Simulation summary

compound & space group & functional & remark & result \\
\hline
Cu$_{10}$Si$_{3}$ & No. 176 & r²SCAN & - & lightness in the CIE L*a*b* color space 83; a* value -2; CIE 1976 b* coordinate 10; C*$_{ab}$ 11 \\
HfMoS$_{4}$ & No. 15 & SOGGA & - & calculated band gap E$_{g}$ 0.0 eV \\
Rb$_{7}$O$_{2}$BrCl$_{2}$ & No. 44 & r²SCAN+rVV10 & - & ΔH$_{f}$ -1.6 eV atom⁻¹ \\
CuAu$_{4}$In$_{4}$ & No. 121 & r²SCAN & elastically unstable & second-order elastic constant C$_{11}$ 99.2 GPa; second-order elastic constant C$_{12}$ 54.5 GPa; second-order elastic constant C$_{13}$ 44.1 GPa; second-order elastic constant C$_{33}$ 73.1 GPa; second-order elastic constant C$_{44}$ 8.9 GPa; second-order elastic constant C$_{66}$ -4.4 GPa \\